Calculated properties

Compound; Space group; Functional; Remark; Result
Ga2Se2Te; I41md; r2SCAN; -; unit cell volume (20 atoms) 583.4 Å³
La3YO6; Cm; HISS; -; unit cell volume (20 atoms) 311.5 Å³
CdZnTe2; Pm; PBEsol; -; "unit cell volume 495.1 Å³; number of formula units Z 4; volume per atom 30.95 Å³"
Ti2Nb2C3Cl2; P-3m1; vdW-DF3-opt2; -; "unit cell volume 120.3 Å³; number of formula units Z 1; volume per atom 13.37 Å³"
Nb5Pt; C2/m; r2SCAN; -; "unit cell volume 210.1 Å³; number of atoms in the cell 12"
YPdAu4; F-43m; HSE06; -; "unit cell volume 459.5 Å³; number of formula units Z 4"
wurtzite mercury telluride; P63mc; AM05; -; "unit cell volume 141.3 Å³; number of formula units Z 2; volume per atom 35.33 Å³"
LuTlPo2; R-3m; PBEsol; -; unit cell volume (hexagonal axes, 12 atoms) 410.5 Å³
SiTeS; P21/c; r2SCAN; -; "unit cell volume (12 atoms) 375.7 Å³; volume per atom 31.31 Å³"
Hf2WNi; P4/mmm; MS0; -; "unit cell volume 66.74 Å³; number of atoms in the cell 4"
Fe2Co3Ga; P-3m1; r2SCAN; -; unit cell volume (Z = 1) 68.58 Å³
Ba2CrNbSO5; I4mm; r2SCAN; not the ground state; "unit cell volume (20 atoms) 295.3 Å³; volume per atom 14.77 Å³"
RhO2; Pbcn; r2SCAN+rVV10; -; "unit cell volume (Z = 4) 122.2 Å³; volume per atom 10.18 Å³"
MgZnAl4O8; F-43m; rigid-ion Morse (force field); -; "unit cell volume 523.9 Å³; number of formula units Z 4"
WRuN2; P3m1; vdW-DF-cx; -; unit cell volume (4 atoms) 44.89 Å³
Sr2ThIr8PbGe6Si2; P4mm; r2SCAN; -; unit cell volume (Z = 1) 369.6 Å³